First-principles data

r2SCAN meta-GGA gives yavapaiite-type BaGeP<sub>2</sub>O<sub>8</sub> [C2/m] a mean Bader effective charge Q<sub>B</sub> of Ba of 1.72 e, a mean Bader effective charge Q<sub>B</sub> of Ge of 2.70 e, a mean Bader effective charge Q<sub>B</sub> of P of 3.89 e and a mean Bader effective charge Q<sub>B</sub> of O of -1.53 e.
r²SCAN with spin–orbit coupling gives free holes in gallium titanium oxide Ga<sub>2</sub>Ti<sub>2</sub>O<sub>7</sub> [P2<sub>1</sub>/c] a maximum power factor divided by relaxation time at 300 K of 8.8 ×10¹⁰ W/(m K² s), a maximum power factor divided by relaxation time at 600 K of 22 ×10¹⁰ W/(m K² s) and a maximum power factor divided by relaxation time at 900 K of 30 ×10¹⁰ W/(m K² s).
r2SCAN meta-GGA gives TaSbO<sub>5</sub> [C2/c] (remark: without LO-TO splitting) a highest optical phonon frequency at Γ of 932 cm⁻¹.
r2SCAN meta-GGA predicts that the Fe-Co-Pd-Pt compound FeCoPdPt [I-4m2] has a Re ε<sub>r</sub> at 633 nm wavelength of -6.6 and an ε″(633 nm) of 33.